Simulation summary

| compound | space group | method | result |
|---|---|---|---|
| Co4LuY3 | Cm | r²SCAN | conventional cell volume (Z = 2) 314.8 Å³; volume per atom 19.68 Å³ |
| FeLa2SiO6 | P4/mmm | PBEsol | unit cell volume 108.7 Å³; number of formula units Z 1; volume per atom 10.87 Å³ |
| ordered Mg0.5Zn0.5O | C2/m | MACE-MPA-0 (machine-learned potential) | unit-cell volume (16 atoms) 158.6 Å³ |
| HFeO2 | Pnma | SevenNet-l3i5 (machine-learned potential) | volume of the conventional unit cell 142.1 Å³; number of atoms in the cell 16 |
| PdTi2N | P6_3/mmc | PET-MAD-S 1.6 (machine-learned potential) | cell volume 101.1 Å³; number of atoms in the cell 8 |
| MgBi2Te4 | R-3m | rev-vdW-DF2 | unit-cell volume (hexagonal axes, 21 atoms) 683.3 Å³ |
| Sn4Pt | Ccce | PBE | cell volume V 494.7 Å³; number of atoms in the cell 20 |
| ordered Hf0.5Zr0.5O2 | P2_1/c | rev-vdW-DF2 | unit cell volume 151.4 Å³; number of atoms in the cell 12 |
| AuLa2LiO2Te2 | P-4m2 | MACE-MPA-0+D3(BJ) (machine-learned potential) | unit cell volume (Z = 1) 166.9 Å³; volume per atom 20.86 Å³ |
| WYAs3 | P2_1/m | PBEsol | unit cell volume (Z = 2) 293.7 Å³ |
| Zn2STe | P3m1 | PBEsol | unit cell volume 93.39 Å³; number of formula units Z 1 |
| WTiSe5 | I4mm | PBE | cell volume V 531.4 Å³; number of atoms in the cell 14 |
| BaTaO3 | P63/mmc | r²SCAN | unit cell volume 425.2 Å³; number of formula units Z 6 |
| silver plumbite (Ag2PbO2) | C2/c | PBE | conventional cell volume 373.4 Å³; number of atoms in the cell 20 |
| La3TiAs5 | P63/mcm | PBE | unit-cell volume 419.9 Å³; number of formula units Z 2 |
| Zr2PCl2 | P6_3/mmc | r2SCAN+rVV10 | cell volume V (10 atoms) 206.9 Å³ |